Calculated properties

We ran DFT-r2SCAN on tetragonal IrScZn$_2$ (space group I4/mmm) and found that its energy above the convex hull is 74 meV/atom, its atomization energy per atom is 4.12 eV per atom, its electronic density of states at the Fermi level N(E$_F$) is 0.31 per eV per atom, its band value of the electronic specific heat coefficient is 2.92 mJ/(mol K²), its density ρ is 10.09 g/cm3 and its SOC-corrected formation energy is -0.586 eV per atom.
We ran PBEsol+DMFT on the (010) surface of SrRh2B2 (space group Fddd) (7.0 Å film) and found that its electronic specific-heat coefficient γ is 4.605 mJ/(mol K²).
We ran PBEsol+DMFT on tetragonal CoPt$_2$Rh$_{12}$ (space group I4/m) and found that its electronic specific-heat coefficient γ is 77.75 mJ/(mol K²).
When hexagonal GaHf$_2$Mn$_3$ (space group P6$_3$/mmc) is calculated with DFT-r2SCAN, the energy above the convex hull is 0.0 meV/atom, the atomization energy per atom is 4.51 eV per atom, the electronic density of states at the Fermi level N(E$_F$) is 0.74 per eV per atom, the band value of the electronic specific heat coefficient is 10.50 mJ/(mol K²), the density ρ is 10.01 g/cm3 and the SOC-corrected formation energy is -0.308 eV per atom.
We ran DFT-r2SCAN on tetragonal Al$_4$Co$_3$Pd (space group P4/mmm) and found that its energy above the convex hull is 21 meV/atom, its atomization energy per atom is 4.69 eV per atom, its electronic density of states at the Fermi level N(E$_F$) is 0.29 per eV per atom, its band value of the electronic specific heat coefficient is 5.44 mJ/(mol K²) and its density ρ is 6.68 g/cm3.
We ran DFT-r2SCAN on Ca3Mg7In4 (space group C2/m) and found that its energy above the convex hull is 10 meV/atom, its atomization energy per atom is 2.28 eV per atom, its electronic density of states at the Fermi level N(E$_F$) is 0.42 per eV per atom, its band value of the electronic specific heat coefficient is 13.7 mJ/(mol K²) and its density ρ is 3.42 g/cm3.
When rhombohedral CHf$_2$Te (space group R3m) is calculated with DFT-r2SCAN, the energy above the convex hull is 40 meV/atom, the atomization energy per atom is 6.58 eV per atom, the electronic density of states at the Fermi level N(E$_F$) is 0.17 per eV per atom, the band value of the electronic specific heat coefficient is 1.56 mJ/(mol K²), the density ρ is 11.76 g/cm3 and the SOC-corrected formation energy is -0.920 eV per atom.
We ran DFT-r2SCAN on Ti2BiN (space group P63/mmc) and found that its energy above the convex hull is 137 meV/atom, its atomization energy per atom is 5.09 eV per atom, its electronic density of states at the Fermi level N(E$_F$) is 0.45 per eV per atom, its band value of the electronic specific heat coefficient is 4.20 mJ/(mol K²), its density ρ is 8.60 g/cm3 and its SOC-corrected formation energy is -0.959 eV per atom.
We ran DFT-r2SCAN on YMnB4 (space group Pbam) and found that its energy above the convex hull is 0.0 meV/atom, its atomization energy per atom is 6.01 eV per atom, its electronic density of states at the Fermi level N(E$_F$) is 0.26 per eV per atom, its band value of the electronic specific heat coefficient is 3.66 mJ/(mol K²) and its density ρ is 5.33 g/cm3.
When orthorhombic NiTa$_5$ (space group Cmmm) is calculated with PBEsol+DMFT, the electronic specific-heat coefficient γ is 14.262 mJ/(mol K²).
We ran DFT-r2SCAN on tetragonal Au$_2$Ti$_5$V (space group P$\bar{4}$m2) and found that its energy above the convex hull is 0.0 meV/atom, its atomization energy per atom is 4.73 eV per atom, its electronic density of states at the Fermi level N(E$_F$) is 0.65 per eV per atom, its band value of the electronic specific heat coefficient is 12.24 mJ/(mol K²), its density ρ is 8.78 g/cm3 and its SOC-corrected formation energy is -0.396 eV per atom.
We ran PBEsol+DMFT on orthorhombic Co$_6$TaTi$_5$ (space group Cmmm) (at 10 GPa) and found that its electronic specific-heat coefficient γ is 55.80 mJ/(mol K²).